First-principles data

CuLaBN (space group P4/nmm)
functional: GGA-PBEsol
volume of the conventional unit cell: 105.8 Å³
number of formula units Z: 2

Fe2SrO4 (space group Cmcm)
functional: r²SCAN
unit-cell volume: 318.4 Å³
number of formula units Z: 4

Ni2SrC2 (space group Pm)
functional: r²SCAN
cell volume (Z = 16): 1066 Å³

ZnCuHf2Ge2 (space group Pmc21)
functional: r²SCAN
cell volume: 194.3 Å³
number of atoms in the cell: 12
volume per atom: 16.19 Å³

ScFe (space group R-3m)
functional: r²SCAN
volume of the unit cell (hexagonal axes, Z = 111): 3770 Å³
volume per atom: 16.98 Å³

Nb3TiO6 (space group P6322)
functional: r²SCAN+U
cell volume (20 atoms): 232.0 Å³

InNi8 (space group I4/mmm)
functional: GGA-PBEsol
conventional cell volume (18 atoms): 203.1 Å³

Cs2As3 (space group Fmmm)
functional: r²SCAN+rVV10
cell volume: 1554 Å³
number of atoms in the cell: 40

cubic perovskite RuBaO3
functional: GGA-PBEsol
cell volume V (Z = 1): 63.33 Å³

PtCd5 (space group P-6m2)
functional: GGA-PBEsol
cell volume V (6 atoms): 115.5 Å³

Sn4Cu2ZrHf (space group P4mm)
functional: r²SCAN
cell volume: 159.2 Å³
number of atoms in the cell: 8

Mg2Mn2B (space group Cmcm)
functional: GGA-PBE
unit cell volume (60 atoms): 830.4 Å³

rock salt ZrC (space group Fm-3m)
functional: r²SCAN
unit cell volume: 104.6 Å³
number of formula units Z: 4

Nb2Ti3N5 (space group I4/mmm)
functional: GGA-PBEsol
unit cell volume: 196.3 Å³
number of atoms in the cell: 20

Cu2Y3Si4 (space group C2/m)
functional: r²SCAN
unit cell volume: 336.4 Å³
number of atoms in the cell: 18

V2Y2O7 (space group Fd-3m)
functional: GGA-PBEsol
cell volume V (Z = 8): 984.9 Å³
volume per atom: 11.19 Å³

PtNa2S2 (space group Cmc21)
functional: GGA-PBEsol
unit cell volume (20 atoms): 397.3 Å³
volume per atom: 19.86 Å³

CuAl (space group Pm-3m)
functional: GGA-PBEsol
cell volume V: 25.88 Å³
number of formula units Z: 1
volume per atom: 12.94 Å³

AlAuPtPd (space group P4mm)
functional: r²SCAN
unit-cell volume: 60.84 Å³
number of formula units Z: 1
volume per atom: 15.21 Å³

Pt5Ba (space group P6/mmm)
functional: MACE-MPA-0 (machine-learned potential)
unit-cell volume (6 atoms): 119.7 Å³

TiZrSe4 (space group P2/m)
functional: PBE+D3(BJ)
cell volume: 134.1 Å³
number of formula units Z: 1

L12 Co3V
functional: LDA
unit cell volume: 40.41 Å³
number of atoms in the cell: 4

InMg3C (space group Pm-3m)
functional: GGA-PBEsol
unit cell volume (Z = 1): 88.50 Å³

Ga3AuMg3 (space group C2/m)
functional: r²SCAN
unit cell volume (Z = 4): 529.2 Å³